DFT results

Calculations on VEu2O4 (C2/m) with r2SCAN+U yield a reflectivity for light of wavelength 450 nm of 14 %, a reflectivity for light of wavelength 550 nm of 11 %, a reflectivity for light of wavelength 633 nm of 8 % and a reflectivity for light of wavelength 650 nm of 7 %.

With DFT-r2SCAN, we obtain for In3Zr2 (Fdd2) an occupation n_4d per Zr atom of 3.1, a zirconium 4d band centre (filled states only, Fermi level at zero) of -1.47 eV, an occupation n_5s per In atom of 1.1, an indium 5s band centre (filled states only, Fermi level at zero) of -5.80 eV, an occupation n_5p per In atom of 2.2 and an indium 5p band centre (filled states only, Fermi level at zero) of -2.89 eV.

Calculations on KMnBi (P4/nmm) with r2SCAN+rVV10 yield a conduction-band effective mass of 0.17 mₑ.

Calculations on Sc2MgO (R3m) with MACE-MPA-0 (machine-learned potential) (remark: without LO-TO splitting) yield a highest optical phonon frequency at Γ of 364 cm^-1.

With DFT-r2SCAN, we obtain for Al5NbZr6 (P2/m) an occupation n_4d per Zr atom of 3.2, a zirconium 4d band centre (filled states only, Fermi level at zero) of -1.76 eV, an occupation n_4d per Nb atom of 4.4, a niobium 4d band centre (filled states only, Fermi level at zero) of -1.38 eV, an occupation n_3p per Al atom of 2.2 and an aluminum 3p band centre (filled states only, Fermi level at zero) of -2.47 eV.

Calculations on Ga4Se3 (Pnnm) with DFT-r2SCAN yield a NN Ga–Ga separation of 2.44 Å and a NN Ga–Se separation of 2.46 Å.

Calculations on CB electrons in cesium diuranate (C2/m) with r2SCAN + SOC (remark: The undoped crystal's own electrons and holes change the coefficient by 10 μV/K or more up to 10¹⁸ per cm³ at 900 K, and the second set's often at heavier doping and lower temperature too. Those values hang on the gap, and on giving electrons and holes the same relaxation time. r2SCAN usually makes a gap too narrow. HSE06 gives these bands a gap of 2.96 eV) yield a peak relaxation-time-normalized power factor at 300 K of 8.0 ×10¹⁰ W/(m K² s), a peak relaxation-time-normalized power factor at 600 K of 11 ×10¹⁰ W/(m K² s) and a peak relaxation-time-normalized power factor at 900 K of 12 ×10¹⁰ W/(m K² s).

Calculations on CdClI (C2/m) with DFT (LDA) (remark: doubtful: it includes the strain energy of another functional's geometry) yield an E_form of -1.05 eV/atom.

With DFT-r2SCAN, we obtain for YNi3Al9 (R32) an a-axis plasma energy of 3.5 eV and a ħω_p,c of 3.2 eV.

Calculations on Cu2SrGeSi (I4mm) with rev-vdW-DF2 yield a DOS within ~0.2 eV of E_F of 0.320 states/eV per atom.

With DFT-r2SCAN, we obtain for Al4Zn4Mg5 (I4/m) a DOS within ~0.4 eV of E_F of 0.350 states/eV per atom.

Calculations on BaAg5 (0001)/NiMnSb (100) with r2SCAN+rVV10 yield a W_sep of 2.23 J/m², a shortest interatomic distance across the interface of 2.50 Å and a V_CPD of 0.31 eV.

With r2SCAN+U, we obtain for InNiAg2F7 weberite a NN Ni–F separation of 1.97 Å, a NN In–F separation of 2.07 Å and a NN Ag–F separation of 2.35 Å.

Calculations on FrCsPb2F6 (Fm-3m) (-2.4% biaxial strain in the (111) plane) with DFT-PBEsol yield a strain-induced change in total energy of 3.876 meV atom⁻¹ and a mean in-plane stress (negative in compression) of -1.123 GPa.

Calculations on NbInTe2 (P-6m2) with r2SCAN+rVV10 yield a reflectivity for light of wavelength 450 nm of 41 %, a reflectivity for light of wavelength 550 nm of 39 %, a reflectivity for light of wavelength 633 nm of 45 % and a reflectivity for light of wavelength 650 nm of 44 %.

Calculations on In2Al4P5Sb (P3m1) with B3PW91 yield a calculated E_g^dir of 1.700 eV.

With r2SCAN+rVV10, we obtain for amorphous Ge11As30Te59 (at.%) (remark: a learned potential made the glass; this method failed its lab check; its conductivities tend to be low) a harmonic (Allen-Feldman) thermal conductivity at 100 K of 0.116 W m-1 K-1, a harmonic (Allen-Feldman) thermal conductivity at 150 K of 0.121 W m-1 K-1, a harmonic (Allen-Feldman) thermal conductivity at 200 K of 0.122 W m-1 K-1, a harmonic (Allen-Feldman) thermal conductivity at 250 K of 0.123 W m-1 K-1, a harmonic (Allen-Feldman) thermal conductivity at 400 K of 0.124 W m-1 K-1 and a harmonic (Allen-Feldman) thermal conductivity at 500 K of 0.124 W m-1 K-1.

Calculations on chalcopyrite BeSiAs2 with DFT-r2SCAN yield a Be-projected ⟨ω_ph⟩ of 489 cm^-1, a Si-projected ⟨ω_ph⟩ of 354 cm^-1 and an As-projected ⟨ω_ph⟩ of 186 cm^-1.

With DFT-PBEsol, we obtain for SrSn2Te3 (Immm) a transverse elastic wave velocity in the polycrystal of 1.939 km/s and a Debye temperature Θ_D from the average sound velocity of 200.2 K.

With r2SCAN+rVV10, we obtain for SnC5ONH4SCl (P-1) an electron mass 3° off the [01−1] direction of 3.0 mₑ, a conduction-band effective mass at 17° from the a axis of 5.5 mₑ and an electron mass 7° off the [1−1−1] direction of 12 mₑ.

Calculations on a cadmium antisite on the germanium site in cadmium germanium nitride (I-42d) (equilibrated with the crystal's decomposition phases) with r2SCAN with HSE06 band edges yield a defect formation energy of the +4 charge state for E_F at the valence band edge of 4.03 eV, a defect formation energy of the +3 charge state for E_F at the valence band edge of 3.92 eV, a defect formation energy of the +1 charge state for E_F at the valence band edge of 4.56 eV, a defect formation energy of the -1 charge state for E_F at the valence band edge of 6.24 eV and a defect formation energy of the -2 charge state for E_F at the valence band edge of 7.88 eV.

Calculations on Yb4OCl6 (P63mc) with DFT-r2SCAN yield a m*_DOS (electrons) of 0.35 mₑ, an effective density of states in the conduction band at 300 K of 5.3e+18 per cm³, an energy difference between the first and second conduction bands of 0.69 eV, a hole DOS effective mass of 44 mₑ, an effective density of states for holes at T = 300 K of 7.3e+21 per cm³ and an E(VB) − E(VB−1) of 0.00 eV.

With DFT-r2SCAN, we obtain for Mg2Ca2As3 (C2/m) a stiffness coefficient c11 of 99.8 GPa, a stiffness coefficient c12 of 25.2 GPa, a stiffness coefficient c13 of 22.8 GPa, a stiffness coefficient c22 of 110 GPa, a stiffness coefficient c23 of 30.9 GPa and a stiffness coefficient c33 of 106 GPa.

Calculations on amorphous Si72Y18Al10 oxide with r2SCAN+rVV10 (remark: a learned potential made the glass) yield a harmonic phonon specific heat at 500 K of 0.836 J/g·K and a harmonic phonon specific heat at 600 K of 0.886 J/g·K.

Calculations on V3Zr2NaO12 (R-3c) with DFT-r2SCAN yield a m*_DOS (electrons) of 8.6 mₑ, an effective density of states in the conduction band at 300 K of 6.4e+20 per cm³, an energy difference between the first and second conduction bands of 0.00 eV, an effective hole mass of 2.4 mₑ, a hole DOS effective mass of 2.7 mₑ and an effective density of states for holes at T = 300 K of 1.1e+20 per cm³.

With DFT-r2SCAN, we obtain for PuNiAs (P63/mmc) a magnetization M of 1.68 μB per atom.

With DFT-r2SCAN, we obtain for Au2CuIn (Fm-3m) a DOS within ~0.2 eV of E_F of 0.252 states/eV per atom and an average electron speed at the Fermi level of 13.94 10⁵ m/s.

With DFT-r2SCAN, we obtain for B19 AuTi (T = 300 K) a median heat-carrier MFP of 24 nm, a median group velocity of heat-carrying phonons of 2.0 km/s and a median phonon lifetime (heat-carrying modes) of 13 ps.

Calculations on Al3Mg9Ca (C2/m) with DFT-r2SCAN yield an E_form of -0.05 eV/atom.

Calculations on novgorodovaite (Ca2(C2O4)Cl2·2H2O) (T = 300 K) with DFT-r2SCAN yield a frequency below which phonons contribute 50% of κ_L of 69 cm^-1 and a frequency below which phonons contribute 90% of κ_L of 158 cm^-1.

Calculations on Cu2NiHf3 (Cmmm) with DFT-r2SCAN yield a volume per atom of 16.4 A^3/atom.

Calculations on SiSe2 (010)/InAs (110) with r2SCAN+rVV10 yield a W_sep of 0.205 J/m², a shortest interatomic distance across the interface of 3.25 Å and an interface dipole (ID) of -0.342 eV.